Computed values

Formula; System; Theory; Remark; Result; measured
La2Ni3/H-terminated diamond(111); -; r2SCAN with HSE06 band edges; this method failed its lab check; "Schottky barrier Φn 3.31 eV; Schottky barrier Φp 1.99 eV"; -
cubic LaMg(110)/cubic GaP(110); -; r2SCAN+rVV10 with HSE06 band edges; this method failed a lab check: a barrier's change between two metals on one substrate; "Schottky barrier Φn 1.03 eV; Schottky barrier Φp 1.18 eV"; -
monoclinic HfTe3(10-1)/cubic BN(110); -; r2SCAN+rVV10 with HSE06 band edges; this method failed a lab check: a barrier's change between two metals on one substrate; "Schottky barrier Φn 2.46 eV; Schottky barrier Φp 3.33 eV"; -
Mg2Au on AlN(10-10); -; r2SCAN with HSE06 band edges; this method failed its lab check; "Schottky barrier Φn 2.75 eV; Schottky barrier Φp 2.86 eV"; -
Al(001) contact on As-terminated GaAs(001) with As replaced by Sb at the interface; 1.56×10¹⁴ atoms/cm²; HSE; "an idealized interface; the same calculation in r2SCAN failed its lab check on Si and Ge"; "electron barrier height 0.69 eV; Schottky barrier height for holes 0.66 eV"; -
Fm-3m InTe(100) on Pnma Sr3GeO(010); -; r2SCAN+rVV10 with HSE06 band edges; this method failed a lab check: a barrier's change between two metals on one substrate; "Schottky barrier Φn 0.83 eV; Schottky barrier Φp -0.17 eV"; -
Re(0001)–YF3(001) (β-YF3 type) interface; -; r2SCAN+rVV10 with HSE06 band edges; -; Schottky barrier Φn 4.03 eV; -
1T-TaSe2/HfSe2 monolayer; -; r2SCAN+rVV10 with HSE06 band edges; this method failed a lab check: a barrier's change between two contacts, against spectra; "Schottky barrier Φn 0.321 eV; Schottky barrier Φp 0.815 eV"; -
Au(100)/α-In2Se3 monolayer (octahedral In down); -; r2SCAN+rVV10 with HSE06 band edges; this method failed a lab check: a barrier's change between two contacts, against spectra; "Schottky barrier Φn -0.437 eV; Schottky barrier Φp 1.97 eV"; -
P-6m2 WN(0001) on Pbam Ca2SnO4(010); -; r2SCAN+rVV10 with HSE06 band edges; this method failed a lab check: a barrier's change between two metals on one substrate; "Schottky barrier Φn 0.85 eV; Schottky barrier Φp 3.62 eV"; -
Pt3Pb/Si(110); -; r2SCAN with HSE06 band edges; this method failed its lab check; Schottky barrier Φn 0.63 eV; -
tetragonal Nb4N5(001)/cubic ScN(100); -; r2SCAN+rVV10 with HSE06 band edges; this method failed a lab check: a barrier's change between two metals on one substrate; "Schottky barrier Φn 0.01 eV; Schottky barrier Φp 0.92 eV"; -
amorphous CaGeO3 on 4H-SiC; -; r2SCAN with hybrid band edges; "a learned potential made the glass; this method failed a lab check: barrier for electrons"; conduction-band offset (CaGeO3 minus 4H-SiC) 0.291 eV; -
Ca/Ge(001); -; r2SCAN with HSE06 band edges; -; "Schottky barrier Φn 0.23 eV; Schottky barrier Φp 0.43 eV"; -
I41md NbP(103) on C2/m Al2O3(100); -; r2SCAN+rVV10 with HSE06 band edges; this method failed a lab check: a barrier's change between two metals on one substrate; "Schottky barrier Φn 3.37 eV; Schottky barrier Φp 3.27 eV"; -
Pd(001) on Ga2O3(0001) (corundum structure); -; r2SCAN+rVV10 with HSE06 band edges; -; Schottky barrier Φn 2.17 eV; Pd on Ga2O3 (β): Schottky barrier for electrons = 1.28 eV (single crystal, (010) face, 300 K, C-V)